First-principles data

crystal & symmetry & case & theory & frequency at 50% cumulative lattice thermal conductivity [cm⁻¹] & frequency at 90% cumulative lattice thermal conductivity [cm⁻¹] \\
\hline
monoclinic KNpN2 & C2/m, monoclinic & 300 K & DFT-r2SCAN & 76 & 156 \\
h-TbInO3 & - & 300 K & DFT-r2SCAN & 51 & 118 \\
hexagonal Ce3MgAlS7 & P6_3, hexagonal & 600 K & DFT-r2SCAN & 37 & 126 \\
trigonal Mn2Ga2Se5 & P-3m1, trigonal & 300 K & r2SCAN+rVV10 & 44 & 97 \\
LaBiO3 & Pnma & at 600 K & DFT-r2SCAN & 50 & 219 \\
Sr3As4 & Fdd2 & at 600 K & r2SCAN+rVV10 & 37 & 81 \\
rhombohedral K2MnNb6Cl18 & R-3, rhombohedral & 300 K & r2SCAN+U & 29 & 130 \\
triclinic Bi2FePd3O8 & P-1, triclinic & 300 K & r2SCAN+U & 48 & 193 \\